Computed values

La$_2$O$_3$ [Pbcn] by LAK → volume of the conventional unit cell 354.7 Å³, number of formula units Z 4
SrCaFe$_2$O$_5$ [Pmc2$_1$] by r2SCAN meta-GGA → volume of the conventional unit cell (36 atoms) 465.5 Å³
Mo$_2$Pt$_2$Se$_5$Te$_3$ [Pm] by rev-vdW-DF2 → volume of the conventional unit cell 272.1 Å³, number of atoms in the cell 12
SnO$_2$ [Fd$\bar{3}$m] by PBEsol+D3(BJ) → volume of the conventional unit cell (Z = 8) 683.1 Å³
TaI$_3$Br [C2/m] by rVV10 → volume of the conventional unit cell (Z = 4) 691.0 Å³, volume per atom 34.55 Å³
AuZn$_5$ [P$\bar{6}$2m] by HISS+SOC → volume of the conventional unit cell 88.55 Å³, number of formula units Z 1
MgScN [P4$_2$/mmc] by r2SCAN meta-GGA → volume of the conventional unit cell (Z = 4) 180.8 Å³
Zr$_5$Po$_3$Cl$_{22}$ [P1] by HSE06+D3 → volume of the conventional unit cell (Z = 1) 867.6 Å³, volume per atom 28.92 Å³
PtTi3Se6 [R-3] by r2SCAN meta-GGA → volume of the conventional unit cell (hexagonal axes, 30 atoms) 611.4 Å³
Pb$_3$SeTe$_2$ [P$\bar{3}$m1] by PET-MAD-S 1.6 (machine-learned potential) → volume of the conventional unit cell 398.9 Å³, number of formula units Z 2, volume per atom 33.24 Å³
Ba$_2$CdBi$_2$ [Cmc2$_1$] by r2SCAN meta-GGA → volume of the conventional unit cell 806.9 Å³, number of atoms in the cell 20
InGaTe2 [R-3m] by RPBE → volume of the conventional unit cell (hexagonal axes, 12 atoms) 361.7 Å³
Rb$_2$HgSe$_2$ [Ibam] by GGA-PBE → volume of the conventional unit cell (20 atoms) 744.4 Å³, volume per atom 37.22 Å³
InB$_3$N$_4$ [C2/m] by rev-vdW-DF2 → volume of the conventional unit cell (32 atoms) 336.6 Å³, volume per atom 10.52 Å³
Pb$_2$ZrTiO$_6$ [Pmm2] by GGA-PBE → volume of the conventional unit cell (10 atoms) 143.9 Å³
Al6GaN3As4 [R3m] by GGA-PBEsol → volume of the conventional unit cell (hexagonal axes, 42 atoms) 714.5 Å³
SrCaO2 [P-3m1] by HSE06 hybrid DFT → volume of the conventional unit cell 244.7 Å³, number of atoms in the cell 16
TiSiO$_4$ [Cmmm] by r2SCAN+rVV10 → volume of the conventional unit cell (Z = 2) 108.8 Å³
BeZnSeTe [R3m] by r2SCAN+rVV10 → volume of the conventional unit cell (hexagonal axes) 541.9 Å³, number of atoms in the cell 24
RhTe$_2$ [Pa$\bar{3}$] by GGA-PBEsol → volume of the conventional unit cell (Z = 4) 265.6 Å³, volume per atom 22.13 Å³
Zn5SnSi [P4/mmm] by DFT-LDA → volume of the conventional unit cell 116.0 Å³, number of formula units Z 1
NaLaNb$_2$O$_7$ [I$\bar{4}$m2] by r2SCAN meta-GGA → volume of the conventional unit cell 322.7 Å³, number of formula units Z 2, volume per atom 14.67 Å³
V$_3$InN$_4$ [Pm$\bar{3}$m] by GGA-PBEsol (remark: not the ground state) → volume of the conventional unit cell (Z = 1) 77.79 Å³, volume per atom 9.723 Å³
LuSbI$_6$ [C2] by MACE-MPA-0+D3(BJ) (machine-learned potential) → volume of the conventional unit cell (Z = 2) 648.9 Å³
Gd2IrSi3 [P6/mmm] by PBE+U → volume of the conventional unit cell 238.0 Å³, number of atoms in the cell 12
Ti$_3$Fe$_5$As$_4$ [Pm] by r2SCAN meta-GGA → volume of the conventional unit cell (Z = 1) 168.6 Å³
Mo$_2$W$_3$N$_5$ [P$\bar{6}$m2] by SCAN → volume of the conventional unit cell (10 atoms) 101.3 Å³
Sc$_2$AlP$_3$ [P$\bar{6}$m2] by GGA-PBEsol → volume of the conventional unit cell 106.9 Å³, number of atoms in the cell 6, volume per atom 17.81 Å³
LiScF$_4$ [Pbcn] by r2SCAN meta-GGA → volume of the conventional unit cell (24 atoms) 265.4 Å³
W2TiSiC4 [P3m1] by PET-MAD-S 1.6 (machine-learned potential) → volume of the conventional unit cell (Z = 1) 97.41 Å³
CaFeOS [Cmc21] by r2SCAN meta-GGA → volume of the conventional unit cell 273.2 Å³, number of atoms in the cell 16, volume per atom 17.08 Å³
RbPb2F5 [I4/mcm] by r2SCAN+rVV10 → volume of the conventional unit cell (32 atoms) 586.2 Å³